Calculated properties

formula & space group & case & theory & remark & result \\
\hline
tetragonal NiPt2Co3Pd2 & I-4m2 & - & HSE12 & - & density of states within about 0.2 eV of the Fermi level 0.312 states/eV per atom; spin polarisation near the Fermi level -40.03 %; largest spin moment on one atom 2.496 μB \\
tetragonal Au5YCa4 & P4/mmm & - & r2SCAN & - & shear modulus 22.9 GPa; Young's modulus 61.0 GPa; Poisson ratio 0.33; density 8.75 g/cm³; hydrostatic bulk modulus 60.3 GPa; universal anisotropy index 0.05 \\
RhIr2Al3 & P4/mmm & - & r2SCAN & - & electrons per atom (filled shells, Rh 4d) 8.5; band centre from the Fermi level (filled shells, Rh 4d) -3.70 eV; electrons per atom (filled shells, Ir 5d) 8.2; band centre from the Fermi level (filled shells, Ir 5d) -4.13 eV; electrons per atom (filled shells, Al 3p) 2.1; band centre from the Fermi level (filled shells, Al 3p) -5.45 eV \\
Fr6PoO6 & R-3 & - & r²SCAN+rVV10 shifted to the HSE06 gap & - & calculated onset above band gap 0.47 eV; onset of direct absorption at 10 per μm 3.26 eV; direct absorption at 589 nm 0.00 per μm; efficiency of an ideal solar cell 0.5 μm thick by direct absorption 5.7 % \\
tetragonal copper magnesium tin selenide & I-4 & - & r²SCAN+rVV10 & - & bulk modulus 62 GPa \\
orthorhombic barium nickel tetrafluoride & Cmc21 & - & RPBE & of the electrons alone, at long wavelengths & refractive index 1.68; birefringence 0.172 \\
rhombohedral Cr3InMg2S8 & R-3m & - & r²SCAN + spin-orbit coupling & - & magnetic anisotropy constant -0.081 MJ/m³; magnetic anisotropy energy -0.046 meV per magnetic atom \\
tetragonal BIT & - & p-type carriers & HSE06 + spin-orbit coupling & - & highest power factor over relaxation time (with a coefficient of at least 100 microvolt per K, 900 K) 12 ×10¹⁰ W/(m K² s) \\
triclinic SbO5S & P-1 & - & r2SCAN & - & mean Bader charge (Sb) 2.67 e; mean Bader charge (S) 4.09 e; mean Bader charge (O) -1.35 e \\
rhombohedral W2TaB6 & R-3m & uniaxial strain ∥ [11-20]: -1.5%, transverse dimensions constant & PET-OMAD-S (machine-learned potential) & - & energy relative to the unstrained cell 3.752 meV/atom; uniaxial stress, positive in tension -9.108 GPa \\
Sr2CuO3 & Immm & +1.2% biaxial strain in the (001) plane & r2SCAN & - & lowest optical phonon at the zone centre (negative if imaginary) 119.2 cm⁻¹ \\
rhombohedral VLi4Cl6F & R3m & - & r²SCAN+U shifted to the HSE06 gap & - & onset of direct absorption at 10 per μm 5.14 eV; direct absorption at 589 nm 0.00 per μm; efficiency of an ideal solar cell 0.5 μm thick by direct absorption 1.4 % \\
monoclinic Bi2LaRb3S6 & C2/m & - & r²SCAN+rVV10 & - & field gradient Vzz (La) 6.50 ×10²¹ V/m²; field gradient's asymmetry (La) 0.02; quadrupole coupling size (La) 32.4 MHz; highest NQR line (La) 6.94 MHz; field gradient Vzz (Bi) -1.04 ×10²¹ V/m²; field gradient's asymmetry (Bi) 0.08 \\
monoclinic PdMgBi2O6 & P21/c & - & r2SCAN & - & static dielectric constant 32 \\
LaCo3Pd2 & Cmmm & -1% uniaxial strain along [010] & r2SCAN & - & lowest optical phonon at the zone centre (negative if imaginary) 70.49 cm⁻¹ \\
monoclinic FeLaBa2O5 & P21/c & - & r²SCAN+U & - & nearest neighbours (Fe–O) 1.87 Å; nearest neighbours (La–O) 2.35 Å; nearest neighbours (Ba–O) 2.66 Å \\
orthorhombic Ti4CN3 & Pmmm & - & r2SCAN & - & bulk modulus 287 GPa \\
scheelite-type europium(II) tungstate & - & - & r2SCAN & - & energy above hull 0.0 meV/atom; cohesive energy 6.45 eV/atom; density 7.82 g/cm³; formation energy with spin-orbit coupling -2.855 eV/atom \\
triclinic BiYCaSrO6 & P-1 & - & r2SCAN & without LO-TO splitting & highest zone-center phonon 659 cm⁻¹ \\
rhombohedral TaHfC2 & R-3m & - & the Boltzmann equation for a metal (r²SCAN, scaled by Ziman's formula, with PBEsol's spin-orbit correction) & - & phonon-limited resistivity at 77 K by Ziman's formula in r2SCAN, with any correction for spin-orbit coupling 2.15 μΩ cm \\
tetragonal NbTi4C4 & I4/m & - & r2SCAN & - & elastic constant (C16) 16.0 GPa \\
Li4BaYb2As4 & Immm & - & r2SCAN & - & formation energy -1.1 eV per atom \\
monoclinic sodium tellurate(IV) & P21/c & - & Meep, on r²SCAN with the gap of HSE06 & - & efficiency of a flat lens's zone at 532 nm 19.9 % \\
BaAgAuF6 & C2 & - & r²SCAN+D3(BJ)-ATM & - & hole mass (harmonic mean over directions) 1.739 m_e \\